Calculations on MgZn₂Ga₂O₆ (space group R3m) with SevenNet-l3i5 (machine-learned potential) yield a volume of the conventional unit cell (hexagonal axes) of 380.6 Å³, a number of formula units Z of 3 and a volume per atom of 11.53 Å³. Calculations on SrCaBr₄ (space group R3̄m) with rev-vdW-DF2 yield a cell volume V (hexagonal axes, 18 atoms) of 576.9 Å³. With MACE-MPA-0+D3(BJ) (machine-learned potential), we obtain for orthorhombic perovskite strontium zirconium oxide (space group Pnma) a volume of the unit cell (Z = 4) of 282.1 Å³ and a volume per atom of 14.11 Å³. Calculations on TiMoN (space group Imma) with MACE-MPA-0 (machine-learned potential) yield a conventional cell volume of 145.9 Å³ and a number of atoms in the cell of 12. Calculations on Al₄AsP₃ (space group Pm3̄m) with DFT-LDA yield a conventional cell volume of 129.5 Å³ and a number of formula units Z of 1. Calculations on Cs₂PbZnBr₆ (space group P4/mmm) with r2SCAN meta-GGA yield a conventional cell volume (10 atoms) of 362.5 Å³. With DFT-LDA, we obtain for RaSnO3 (space group Pm-3m) a volume of the conventional unit cell of 71.08 Å³ and a number of atoms in the cell of 5. With SG4, we obtain for KZrF5 (space group Immm) a conventional cell volume (Z = 2) of 289.6 Å³. With r2SCAN meta-GGA, we obtain for Co₃NiAl₄ (space group P4/mmm) a unit-cell volume (8 atoms) of 92.00 Å³ and a volume per atom of 11.50 Å³. With rev-vdW-DF2, we obtain for Mg₂Ti₄CN (space group P3̄m1) a volume of the conventional unit cell (Z = 1) of 120.7 Å³. With PET-OMAD-S (machine-learned potential), we obtain for TaNb₃P₄ (space group C2) a unit cell volume of 248.6 Å³, a number of atoms in the cell of 16 and a volume per atom of 15.54 Å³. Calculations on NaZnH₃ (space group Pm3̄m) with DFT (PBEsol) yield a conventional cell volume of 48.08 Å³ and a number of formula units Z of 1.